DFT results

r2SCAN+rVV10 gives Ba2ZnSbAs [P21/m] (remark: without LO-TO splitting) a highest optical phonon frequency at Γ of 257 cm^-1.